DFT results

crystal, space group, system, method, result
Rh2O3(II)-type Ga2O3, -, +1% biaxial strain parallel to (010), r2SCAN, lowest optical phonon at the zone centre (negative if imaginary) 137.2 cm⁻¹
C14 PrMn2, -, -, r2SCAN, bulk modulus 48 GPa
orthorhombic TaP2, Immm, -, HSEsol, density of states within about 0.2 eV of the Fermi level 0.074 states/eV per atom
trigonal SrFeCr2O8, P-3m1, -, PBEsol, transverse speed of sound in a polycrystal 2.743 km/s; elastic Debye temperature 380.2 K